Simulation summary

Zr6SiBi2 [P-62m], species: H2, start: crystal
functional: DFT-PBE
energy released on H2 uptake: 1.37 eV per molecule
H2 mass uptake (step 1): 0.44 %

2H-zinc sulphide, +3% (0001) biaxial strain
functional: DFT-PBEsol
a-axis lattice constant: 3.894 Å
lattice constant c: 6.094 Å
D_calc: 4.043 g/cm3
average nearest-neighbour interatomic distance: 2.333 Å
shortest S–X distance (X in the first shell): 2.333 Å
longest S bond length in the first coordination shell: 2.359 Å
experiment: unstrained ZnS (wurtzite 2H, P63mc): density 4.09 g/cm³ (X-ray density); unstrained ZnS (wurtzite, P63mc): a = 3.82, c = 6.25 Å